DFT results

PET-OMat-S (machine-learned potential) gives Ca4IrLa4Ru [I4/mmm] ((001) in-plane biaxial strain of +1%) a volume of 37 Å^3/atom.

r2SCAN predicts that Mg2Sb [C2/m] has a volume of 24 Å^3/atom.